HoCdMnScO6 (P21) by r2SCAN+U (remark: 4f moments left out) -> magnetic moment per formula unit 0.00 μB
Cs3LiPt2Se4 (Immm) by vdW-DF-cx -> magnetic moment 0.00 μB per formula unit
hexagonal TlNiCl3 (P63/mmc, no. 194) by DFT-PBE -> net magnetic moment 0.00 μB per formula unit
IrSn3As3 (Cm) by r2SCAN+rVV10 -> total spin moment 0.00 μB/formula unit